orthorhombic AgAuO2 (space group Pmna, no. 53) by DFT (PBEsol) -> conventional cell volume 116.3 Å³, number of formula units Z 2
trigonal Rh2SrAs2 (space group P3221, no. 154) by HSE12s -> conventional cell volume 301.5 Å³, number of atoms in the cell 15, volume per atom 20.10 Å³
triclinic AlGaMgSeS2Te (space group P1, no. 1) by HSE12 -> conventional cell volume 178.7 Å³, number of formula units Z 1, volume per atom 25.53 Å³
PrMn3Te2O12 (space group P1) by DFT (r2SCAN) -> conventional cell volume 222.3 Å³, number of atoms in the cell 18
orthorhombic Ti2ZrBa3O9 (space group Cmm2, no. 35) by SevenNet-0+D3(BJ) (machine-learned potential) -> conventional cell volume 415.5 Å³, number of formula units Z 2, volume per atom 13.85 Å³
Ca3AlP3 (space group Pnma) by DFT (r2SCAN) -> conventional cell volume (Z = 4) 638.4 Å³
rhombohedral Rh3MnY2 (space group R-3m, no. 166) by DFT (PBE) -> conventional cell volume (hexagonal axes, 18 atoms) 321.1 Å³, volume per atom 17.84 Å³
monoclinic CoTi2Sb (space group P21/m, no. 11) by PET-OMat-S (machine-learned potential) -> conventional cell volume (8 atoms) 137.2 Å³
orthorhombic TaCu2AgTe2S2 (space group Cmm2, no. 35) by DFT (r2SCAN) -> conventional cell volume 412.6 Å³, number of atoms in the cell 16
MgSiO3 (space group C2/m) by DFT (PBEsol) -> conventional cell volume 200.8 Å³, number of formula units Z 4
orthorhombic Sn6CuLa2 (space group Amm2, no. 38) by r2SCAN+SOC -> conventional cell volume 486.8 Å³, number of formula units Z 2
TiZr2NbN4 (space group Cmmm) by DFT (PBEsol) -> conventional cell volume 174.4 Å³, number of atoms in the cell 16, volume per atom 10.90 Å³
trigonal In3BN3Sb (space group P3m1, no. 156) by rev-vdW-DF2 -> conventional cell volume (Z = 1) 133.4 Å³
monoclinic MgAg2GeSe2Te2 (space group C2, no. 5) by HISS -> conventional cell volume 458.8 Å³, number of atoms in the cell 16
Tb2Ni2Al (space group Immm) by DFT (r2SCAN) -> conventional cell volume 186.1 Å³, number of atoms in the cell 10
rhombohedral B4NP3 (space group R3m, no. 160) by PET-MAD-S 1.6 (machine-learned potential) -> conventional cell volume (hexagonal axes, 24 atoms) 247.2 Å³
InSb-I by optB86b-vdW -> conventional cell volume 284.7 Å³, number of atoms in the cell 8, volume per atom 35.58 Å³
CaCNSb (space group R3m) by MACE-MPA-0 (machine-learned potential) -> conventional cell volume (hexagonal axes, Z = 3) 262.9 Å³, volume per atom 21.91 Å³
orthorhombic Pb7C (space group Amm2, no. 38) by DFT (r2SCAN) -> conventional cell volume (16 atoms) 528.5 Å³
orthorhombic Cu5Rb3Se5 (space group C2221, no. 20) by r2SCAN+rVV10 -> conventional cell volume 1531 Å³, number of formula units Z 4
β-SnSe (space group Cmcm) by r2SCAN+rVV10 -> conventional cell volume (8 atoms) 212.6 Å³
tetragonal Ga3LaO6 (space group I41/acd, no. 142) by DFT (r2SCAN) -> conventional cell volume (Z = 16) 1950 Å³
orthorhombic Ga3Ni2Ge (space group Pnma, no. 62) by DFT (r2SCAN) -> conventional cell volume (Z = 4) 355.7 Å³, volume per atom 14.82 Å³
monoclinic Bi2AgMg2 (space group C2/m, no. 12) by r2SCAN+rVV10 -> conventional cell volume (Z = 2) 266.9 Å³